Calculated properties

When orthorhombic CaZnIn4 (#63) is calculated with MACE-MPA-0 (machine-learned potential), the unit cell volume (Z = 4) is 609.0 Å³. When orthorhombic La2AgZn (#25) is calculated with DFT (r2SCAN), the unit cell volume (Z = 1) is 105.7 Å³. When rhombohedral ordered Hf0.25Zr0.75N (#166) is calculated with DFT (PBEsol), the cell volume V (hexagonal axes, 24 atoms) is 280.6 Å³. We ran optB88-vdW on tetragonal TaIr3 (#139) and found that its unit cell volume is 244.1 Å³, its number of formula units Z is 4 and its volume per atom is 15.25 Å³. When SnSi7 (P-4m2) is calculated with DFT (PBEsol), the unit cell volume is 175.6 Å³ and the number of formula units Z is 1. We ran SevenNet-l3i5+D3(BJ) (machine-learned potential) on P3Cl (Cmc21) (remark: doubtful: it relaxed to a cell whose proportions differ from the given one's by over 8%) and found that its volume of the unit cell is 307.8 Å³ and its number of formula units Z is 4. When rhombohedral CdCoF6 (#148) is calculated with r2SCAN+U, the conventional cell volume (hexagonal axes) is 299.5 Å³, the number of formula units Z is 3 and the volume per atom is 12.48 Å³. We ran DFT (PBEsol) on NiAl4 (I4/mmm) and found that its cell volume is 144.5 Å³ and its number of formula units Z is 2. We ran DFT (r2SCAN) on tetragonal W3NP (#140) and found that its cell volume is 263.3 Å³ and its number of formula units Z is 4. When tetragonal ScInN2 (#141) is calculated with PET-OMat-S (machine-learned potential), the cell volume V is 196.8 Å³ and the number of formula units Z is 4. When monoclinic V2Co3Pt (#5) is calculated with DFT (r2SCAN) (remark: doubtful), the unit cell volume is 148.4 Å³ and the number of atoms in the cell is 12. When orthorhombic H4Hg2N2BrCl (#25) is calculated with PET-OMAD-S (machine-learned potential), the cell volume V is 154.4 Å³ and the number of formula units Z is 1. We ran DFT (r2SCAN) on cubic TiFe (#221) and found that its conventional cell volume is 25.36 Å³, its number of formula units Z is 1 and its volume per atom is 12.68 Å³. When CaY3Pt4Zn2 (C2) is calculated with DFT (r2SCAN), the volume of the unit cell is 411.7 Å³, the number of atoms in the cell is 20 and the volume per atom is 20.58 Å³. When cubic Sc4PdPt3Sb4 (#215) is calculated with MACE-MPA-0 (machine-learned potential), the cell volume is 259.1 Å³ and the number of formula units Z is 1. When Cs2AgInCl6 double perovskite (Fm-3m) is calculated with MACE-MPA-0 (machine-learned potential), the conventional cell volume is 1224 Å³ and the number of formula units Z is 4. We ran MS2 on cubic WIr3 (#221) and found that its conventional cell volume is 56.83 Å³, its number of formula units Z is 1 and its volume per atom is 14.21 Å³. We ran hybrid DFT (HSE06) on RbCrSe2 (R3m) and found that its unit cell volume (hexagonal axes, 12 atoms) is 298.6 Å³ and its volume per atom is 24.88 Å³. We ran DFT (r2SCAN) on luzonite-type In0.25Ga0.75P (#215) and found that its conventional cell volume (8 atoms) is 172.2 Å³. When orthorhombic MgCdHg3Se5 (#44) is calculated with PET-OMat-S (machine-learned potential), the volume of the unit cell is 596.3 Å³, the number of atoms in the cell is 20 and the volume per atom is 29.81 Å³. When orthorhombic Ti4Si3Ge (#65) is calculated with DFT (PBEsol), the volume of the unit cell is 232.1 Å³ and the number of formula units Z is 2. When Fe4CoNiPd2Al8 (I4/mmm) is calculated with r2SCAN+rVV10, the volume of the conventional unit cell (Z = 2) is 401.0 Å³ and the volume per atom is 12.53 Å³. When monoclinic Ca4NiPd3Zn2 (#5) is calculated with hybrid DFT (HSE06), the volume of the conventional unit cell is 423.9 Å³ and the number of formula units Z is 2. We ran revPBE on rock-salt rubidium iodide (#225) and found that its volume of the unit cell is 458.6 Å³ and its number of formula units Z is 4.